According to GFN1-xTB (tight binding), Si$_7$C$_5$Ge$_2$ (R3m, #160) has a unit cell volume (hexagonal axes) of 621.3 Å³, a number of formula units Z of 3 and a volume per atom of 14.79 Å³.

According to r2SCAN meta-GGA, Rh$_2$NbGa (I4/mmm, #139) has a unit cell volume of 117.7 Å³ and a number of formula units Z of 2.

At the PET-OMat-S (machine-learned potential) level, BaCaSb (P4/nmm, #129) shows a unit cell volume of 227.9 Å³ and a number of formula units Z of 2.

According to r2SCAN meta-GGA, YCoGa5 (P4/mmm) has a unit cell volume (Z = 1) of 118.3 Å³ and a volume per atom of 16.90 Å³.